Simulation summary

rhombohedral Na2InBiCl6 (space group No. 146) was studied in HSE, where its cell volume V (hexagonal axes) equals 899.4 Å³ and its number of atoms in the cell equals 30.